Simulation summary

vdW-DF-C09 run on Nb6AlSi2C3 (space group Cmcm) (remark: doubtful: it includes the strain energy of another functional's geometry) finished: ΔHf = -0.6 eV atom⁻¹
DFT-r2SCAN run on Zn3Al2S6 (space group R3, #146) finished: n (E ⊥ c) = 2.211, refractive index nc (E ∥ c) = 2.230
DFT-r2SCAN run on CaGeO3 perovskite (space group Pnma) finished: electron DOS effective mass = 0.51 mₑ, effective conduction band density of states (300 K) = 9.1e+18 cm⁻³, energy difference between the first and second conduction bands = 2.90 eV, hole effective mass mp* = 2.0 mₑ, density of states effective mass of holes = 3.9 mₑ, effective density of states in the valence band at 300 K = 1.9e+20 cm⁻³
DFT-r2SCAN run on SrPdGe (space group P213) finished: main component Vzz of the EFG tensor at Sr = -0.19 ×10²¹ V/m², electric field gradient asymmetry η at the strontium nucleus = 0.00, unsigned quadrupole coupling constant (QCC) of Sr = 1.37 MHz, highest zero-field quadrupole resonance frequency of the Sr nuclei = 0.228 MHz, main component Vzz of the EFG tensor at Pd = 8.19 ×10²¹ V/m², electric field gradient asymmetry η at the palladium nucleus = 0.00
DFT-HSE06 run on 2H-tungsten diselenide, Na interstitial defect (Na_i) finished: (+1/0) thermodynamic transition level above the valence band edge = 1.46 eV, (+1/0) thermodynamic transition level below the conduction band edge = 0.06 eV
DFT-r2SCAN run on TiNbPd2 (space group P4/mmm, #123) finished: mean Bader basin volume V_Bader of Ti = 10.6 Å³, mean Bader basin volume V_Bader of Nb = 14.7 Å³, mean Bader basin volume V_Bader of Pd = 18.8 Å³
DFT-r2SCAN run on LaMgPd2Ge2 (space group P-3m1), (10-12) surface, ending in Ge over LaMgPd2 finished: mean tensile surface stress (τ11 + τ22)/2 = 1.4 N/m
DFT-r2SCAN run on Cd15Zn16AlPTe31 (110) (space group P1, #1) finished: surface energy per unit area = 0.3 J/m^2
r2SCAN+D3(BJ) run on Sr2OPo (space group P4/nmm) (remark: doubtful: it includes the strain energy of another functional's geometry) finished: ΔHf = -2.4 eV atom⁻¹
DFT-r2SCAN run on Rb2LaHgF8 (space group P-1, #2) finished: formation energy relative to the convex hull = 59 meV atom⁻¹, cohesive energy per atom = 3.98 eV atom⁻¹, ρ = 5.09 g/cc, DFT+SOC formation energy = -2.910 eV atom⁻¹
r2SCAN+U run on Sr4CoNbO8 (space group Cmmm) finished: elastic constant C11 = 257 GPa, elastic constant C12 = 79.3 GPa, elastic constant C13 = 91.7 GPa, elastic constant C22 = 253 GPa, elastic constant C23 = 75.7 GPa, elastic constant C33 = 259 GPa
r2SCAN+rVV10 run on SbAsTe3 (space group C2/m, #12), 300 K finished: lattice contribution to the thermal conductivity = 1.2 W/m·K, lattice thermal conductivity κ_pure of isotopically pure material = 1.2 W/m·K, κL at 100 nm grain size = 0.94 W/m·K, lattice thermal diffusivity αL = 0.91 mm²/s, CV per unit volume = 1.29 MJ/(m³ K), heat-capacity-weighted anharmonic linewidth-to-frequency ratio in percent = 3.6
DFT-r2SCAN run on Mg3Cu2H (space group I4/mmm) finished: bulk modulus B0 = 62 GPa
r2SCAN+rVV10 run on Nb(110)–single-layer InSe interface (remark: the sheet didn't stay whole) finished: unrelaxed work of separation W_sep = 3.88 J/m^2, monolayer–substrate separation = 1.99 Å, contact work function = 4.72 eV, vacuum level (VL) shift due to the added sheet = 0.526 eV
DFT-r2SCAN run on Ba2Pt3CuSb4 (space group P-4m2) finished: shortest Pt–Sb bond length = 2.70 Å, shortest Cu–Sb bond length = 2.73 Å, shortest Ba–Pt bond length = 3.52 Å
DFT-PBEsol run on scheelite-type calcium molybdate (space group I4_1/a, #88), biaxially strained by +2% in the (001) plane finished: static εr = 12 [observed: unstrained CaMoO4 (I41/a): static permittivity 10.79]
DFT-r2SCAN run on Au2AgAl (space group Imm2, #44) finished: unscreened plasma energy of the conduction electrons = 6.67 eV, minimum Drude plasma frequency over polarization directions = 5.52 eV, localised surface plasmon Q factor (−ε1/ε2) for 633 nm light = 1.1, solar energy absorption of an opaque layer = 26 %, daylight transmittance of a 10 nm film = 28 %, spectral extent of optical hyperbolicity = 0.00 eV
DFT-HSE06 run on (TixAl1−x)2O3 (x = 0.25) (space group P-1, #2), substitutionally disordered alloy finished: calculated VBM–CBM gap = 2.4 eV
DFT-r2SCAN run on BaAg2Au4 (space group I4/mmm, #139) finished: main component Vzz of the EFG tensor at Ba = -0.68 ×10²¹ V/m², electric field gradient asymmetry η at the barium nucleus = 0.00, unsigned quadrupole coupling constant (QCC) of Ba = 3.87 MHz, highest zero-field quadrupole resonance frequency of the Ba nuclei = 1.94 MHz
evGW0@PBEsol run on HfZrSnS6 (space group Cm, #8), biaxially strained by -1% in the (001) plane finished: calculated VBM–CBM gap = 1.7 eV
HSE12s run on Ti4VGe3 (101) (space group I4/mcm, #140), 6.6 Å thick finished: average DOS within approximately ±0.2 eV of the Fermi level = 0.537 states/eV per atom
DFT-r2SCAN run on KSbO3 (space group R-3) finished: in-plane (ab) electron effective mass = 0.39 mₑ, me* along c = 0.73 mₑ
DFT-r2SCAN run on Hf2TiO6 (space group C2/c, #15) finished: bulk modulus B0 = 242 GPa
DFT (LDA) run on KTaO3 (space group Pm-3m), +2.4% uniaxial strain along [001], other dimensions held finished: calculated VBM–CBM gap = 2.0 eV [observed: KTaO3 (Pm-3m): band gap 3.5 eV (n-type)]